r2SCAN meta-GGA predicts that čejkaite (Na4UO2(CO3)3) (Cc) has a ΔEf of -2.16 eV/atom. r2SCAN meta-GGA predicts that CaYRh2Zn (Imm2) (at T = 600 K) has a percentage ratio of third-order to harmonic forces under classical thermal sampling of 29, a Γ_4ph as a percentage of Γ_total for heat-carrying phonons of 13 and a percentage of κ_lat carried by phonon coherences of 9. r2SCAN meta-GGA predicts that AgZn2AlSe4 (I-42m) (remark: signs depend on the cell's orientation) has a r41 (ionic) of 0.63 pm/V and a r63 (ionic) of 0.44 pm/V. r2SCAN+rVV10 gives RbK3Au2Sb2 (Pm) a me* (DOS) of 0.43 m_0, a CB effective density of states at 300 K of 7.1e+18 cm⁻³, an energy offset of the second conduction band from the first of 0.58 eV, a mh* of 1.9 m_0, a valence-band density-of-states effective mass of 2.1 m_0 and an effective DOS Nv (T = 300 K) of 7.6e+19 cm⁻³.